First-principles data

At the DFT-HSE06 level, Fe$_{3}$InPb$_{2}$ [Cmmm] shows a unit-cell volume of 251.6 Å³, a number of atoms in the cell of 12 and a volume per atom of 20.97 Å³.
At the GFN1-xTB (tight binding) level, ordered Si$_{0.5}$Ge$_{0.5}$ [P6$_{3}$/mmc] shows a cell volume V (4 atoms) of 74.31 Å³.
According to DFT-PBEsol, PbSn2S3 [P-3m1] has a unit-cell volume of 145.4 Å³ and a number of atoms in the cell of 6.
At the DFT-r2SCAN level, In$_{3}$BAs$_{4}$ [Amm2] shows a unit cell volume of 392.4 Å³ and a number of atoms in the cell of 16.
At the DFT-PBEsol level, wurtzite-stannite copper cadmium germanium sulfide [Pmn2$_{1}$] shows a unit-cell volume of 309.4 Å³ and a number of atoms in the cell of 16.
At the DFT-PBEsol level, InGa$_{3}$PBi$_{3}$ [P3m1] shows a cell volume V of 240.2 Å³ and a number of formula units Z of 1.
At the PET-OMAD-S (machine-learned potential) level, W$_{2}$RuAg [Cmmm] shows a volume of the unit cell (8 atoms) of 120.5 Å³.
According to BEEF-vdW, Al$_{7}$P$_{4}$As$_{3}$ [R3] has a unit cell volume (hexagonal axes, 42 atoms) of 923.9 Å³.
According to DFT-PBEsol, Ru$_{5}$Rh [P$\bar{6}$m2] has a cell volume V of 80.10 Å³, a number of formula units Z of 1 and a volume per atom of 13.35 Å³.
At the PET-OMAD-S (machine-learned potential) level, Zr2SiN4 [Pm] shows a unit cell volume of 203.6 Å³ and a number of atoms in the cell of 14.
According to optB88-vdW, Al$_{2}$Te$_{5}$ [Cmc2$_{1}$] has a volume of the unit cell (Z = 4) of 957.1 Å³ and a volume per atom of 34.18 Å³.
At the r²SCAN+U+rVV10 level, CoPtCl$_{6}$ [C2/c] shows a unit-cell volume of 722.9 Å³, a number of atoms in the cell of 32 and a volume per atom of 22.59 Å³.